r2SCAN+rVV10 run on KPdHCl6 [P-1] finished: electron effective mass along an axis tilted 11 degrees from [10−1] = 1.9 m0, electron effective mass along an axis tilted 17 degrees from [111] = 3.9 m0, electron effective mass along an axis tilted 12 degrees from [1−11] = 34 m0
r²SCAN run on Co5Ni2Rh [Pmmn] finished: mean Co Bader volume = 10.6 Å3, mean Ni Bader volume = 10.7 Å3, mean Rh Bader volume = 14.5 Å3
r²SCAN run on Pd3ZnB [Cc] finished: mean Pd Bader volume = 16.2 Å3, mean Zn Bader volume = 12.2 Å3, mean B Bader volume = 6.7 Å3
r²SCAN run on Li4MgZr3N6 [R-3m] finished: formation energy = -1.39 eV/atom
r²SCAN run on Ca2Pd2Al [Immm] finished: elastic constant C11 = 128 GPa, elastic constant C12 = 55.1 GPa, elastic constant C13 = 48.8 GPa, elastic constant C22 = 128 GPa, elastic constant C23 = 29.3 GPa, elastic constant C33 = 91.6 GPa
WC+U run on NiO [R-3m], under uniaxial strain of -0.75% in the [11-20] direction finished: magnetic moment = 0.00 μB/atom
HSE run on monoclinic Cu2GeS3, H interstitial finished: E(+/-) - E_VBM = 0.79 eV, E_CBM - E(+/-) = 0.41 eV
r2SCAN+U run on V2W2O11 [P-1] finished: average volume per atom = 13.0 Å³/atom